DFT results

r2SCAN run on Mn4Co5Zn in P4/mmm finished: unit-cell volume = 115.0 Å³, number of atoms in the cell = 10
SevenNet-0 (machine-learned potential) run on Mn3Pt in P-4m2 (remark: doubtful) finished: volume of the conventional unit cell = 51.04 Å³, number of atoms in the cell = 4, volume per atom = 12.76 Å³
PET-OMat-S (machine-learned potential) run on Al4NiRu3 in No. 229 finished: volume of the unit cell (Z = 2) = 211.0 Å³, volume per atom = 13.18 Å³
PBE run on BaFePr2S5 in No. 140 finished: volume of the conventional unit cell = 850.0 Å³, number of atoms in the cell = 36
PET-OMat-S (machine-learned potential) run on NpTe in No. 225 finished: volume of the conventional unit cell = 241.7 Å³, number of atoms in the cell = 8, volume per atom = 30.21 Å³
SOGGA run on LiLuS2 in No. 166 finished: cell volume V (hexagonal axes, 12 atoms) = 221.5 Å³, volume per atom = 18.46 Å³
rev-vdW-DF2 run on AgO in No. 12 finished: cell volume V (Z = 4) = 106.6 Å³
PBEsol run on AlPd in No. 198 finished: unit cell volume = 114.1 Å³, number of atoms in the cell = 8, volume per atom = 14.26 Å³
PBEsol run on LiMn4NaS8 in No. 216 finished: unit cell volume (56 atoms) = 970.4 Å³, volume per atom = 17.33 Å³
r2SCAN run on CsLaSe2 in R-3m finished: unit cell volume (hexagonal axes) = 437.7 Å³, number of atoms in the cell = 12, volume per atom = 36.48 Å³
PBEsol run on GeO8Pb2Si in No. 35 finished: unit-cell volume = 266.8 Å³, number of formula units Z = 2
LDA run on LiNbOsSn in No. 216 finished: volume of the conventional unit cell = 247.1 Å³, number of formula units Z = 4, volume per atom = 15.44 Å³
PBEsol run on Heusler MnRu2Si finished: unit-cell volume = 200.8 Å³, number of atoms in the cell = 16
r2SCAN run on Ni4P7 in No. 146 finished: volume of the unit cell (hexagonal axes) = 473.9 Å³, number of formula units Z = 3
r2SCAN run on AlAs3In2 in No. 119 finished: unit-cell volume = 317.3 Å³, number of formula units Z = 2, volume per atom = 26.45 Å³
HSE06 run on LiNi3O4 in No. 98 finished: conventional cell volume = 558.7 Å³, number of formula units Z = 8
PBEsol run on CuH3Zn in No. 221 finished: unit cell volume (Z = 1) = 41.10 Å³
Stillinger-Weber (force field) run on Cd2S3Se2Zn3 in No. 160 finished: volume of the unit cell (hexagonal axes) = 687.6 Å³, number of formula units Z = 3, volume per atom = 22.92 Å³
r2SCAN run on BaY2Zn6 in No. 191 finished: volume of the conventional unit cell (Z = 1) = 197.1 Å³, volume per atom = 21.90 Å³
MS-B86bl run on L12 GeNi3 finished: unit cell volume (Z = 1) = 44.03 Å³
PBE run on O8Si3Zr in No. 10 finished: conventional cell volume = 111.0 Å³, number of formula units Z = 1
r2SCAN run on Mg5Cu in P-62m finished: unit cell volume (6 atoms) = 118.1 Å³, volume per atom = 19.68 Å³
r2SCAN run on AlMo4Nb8Ti3 in No. 221 finished: unit cell volume = 270.9 Å³, number of formula units Z = 1
SevenNet-l3i5 (machine-learned potential) run on CuRh in No. 187 finished: unit-cell volume (2 atoms) = 26.60 Å³